Formula; Symmetry; Method; Result
HKSn; P2_1/m; r2SCAN meta-GGA; "cell volume V 166.1 Å³; number of atoms in the cell 6"
Ag5Ca2; Ibam; revTPSS; "cell volume 591.4 Å³; number of formula units Z 4"